First-principles data

compound; symmetry; system; method; remark; formation energy [eV/atom]
AuS2V; R-3m, no. 166; -; RPA@r²SCAN; doubtful: it includes the strain energy of another functional's geometry; -0.74
NaB15; Imma; -; optB88-vdW; -; -0.08
Y0.5La0.5OF; P4/nmm; random alloy; r²SCAN; -; -4.15
CaCu; P63/mmc, no. 194; -; r²SCAN; -; -0.10
In3GaSb4; I-42m; -; PBEsol; -; -0.08
BiCu3; P63/mmc, no. 194; -; r²SCAN; -; 0.19
B2Ba2CuO6; C2/m, no. 12; -; r²SCAN; -; -2.59
V5Mo2; C2/m; -; r²SCAN; -; -0.09
GaGe4Ni3Y2; P-4m2, no. 115; -; r²SCAN; -; -0.66
Mg5ZnO6; P-4m2; -; PBEsol; -; -2.38
Sr2In6Sn; P-3m1; -; LDA; -; -0.39
PbCuOSe; I4/mmm; -; r²SCAN; -; -0.70
MgO6RhSr2; I4/m, no. 87; -; r²SCAN; -; -2.20
K3Sm2ErS6; C2/m; -; r²SCAN+rVV10; -; -2.18
Zr3Rh; Pm-3n; -; WC; doubtful: it includes the strain energy of another functional's geometry; -0.35
RbSi; P3m1; -; PET-MAD-S 1.6 (machine-learned potential); doubtful: it includes the strain energy of another functional's geometry; 0.07